Calculated properties

According to r²SCAN, LiNaKAs in No. 160 has a unit cell volume (hexagonal axes, Z = 3) of 312.2 Å³ and a volume per atom of 26.02 Å³.
According to PET-OMat-S (machine-learned potential), AlY3 in No. 221 has a cell volume V (4 atoms) of 109.3 Å³.
According to r²SCAN, Pt2Ni4Co3 in No. 12 has a cell volume V (Z = 2) of 212.8 Å³.
At the vdW-DF-C09 level, PdSi2 in No. 225 shows a unit cell volume of 196.2 Å³, a number of formula units Z of 4 and a volume per atom of 16.35 Å³.
At the r²SCAN level, In3AlSbP2As in Ima2 shows a unit cell volume of 868.7 Å³ and a number of atoms in the cell of 32.
According to BLYP, HfSi2O6 in No. 21 has a volume of the conventional unit cell (18 atoms) of 315.5 Å³.
At the GGA-PBEsol level, MnAuSb in No. 119 shows a volume of the unit cell (6 atoms) of 128.8 Å³.
At the r²SCAN level, MgRhCu2 in P4/mmm shows a unit cell volume (Z = 1) of 52.92 Å³ and a volume per atom of 13.23 Å³.
At the optPBE-vdW level, HgCd4SeTe4 in No. 44 shows a unit-cell volume of 709.5 Å³ and a number of formula units Z of 2.
According to GGA-PBEsol, half-Heusler BiNiLu has a conventional cell volume of 250.6 Å³, a number of formula units Z of 4 and a volume per atom of 20.88 Å³.
At the r²SCAN level, NiPt6In in P4/mmm shows a conventional cell volume of 122.4 Å³ and a number of formula units Z of 1.
According to r2SCAN+rVV10, ordered K1.75Na0.25PbCl4 in No. 8 has a volume of the conventional unit cell (56 atoms) of 1679 Å³.